Formula & Symmetry & Functional & Result \\
\hline
SnBiSe$_3$ & P2$_1$/m & PET-OMat-S (machine-learned potential) & volume of the conventional unit cell 301.3 Å³; number of atoms in the cell 10; volume per atom 30.13 Å³ \\
NiPd$_2$O$_5$ & P$\bar{3}$ & r2SCAN+U & cell volume V 497.8 Å³; number of atoms in the cell 48 \\
Th$_2$AgAuIn$_2$ & P6$_3$mc & r2SCAN & unit-cell volume (12 atoms) 319.2 Å³ \\
zinc-blende gallium monoarsenide & - & rev-vdW-DF2 & conventional cell volume (Z = 4) 186.4 Å³; volume per atom 23.30 Å³ \\
monoclinic tungstia & P2$_1$/c & r2SCAN & unit cell volume 429.1 Å³; number of formula units Z 8; volume per atom 13.41 Å³ \\
NbFe2Pt & P4/mmm & r2SCAN & unit cell volume (4 atoms) 55.44 Å³ \\
MgCdS$_2$ & P$\bar{4}$m2 & r2SCAN & unit cell volume (4 atoms) 95.81 Å³ \\
SrCa(O$_2$)(OH)$_2$ & P2$_1$/m & r2SCAN & unit cell volume 203.0 Å³; number of formula units Z 2 \\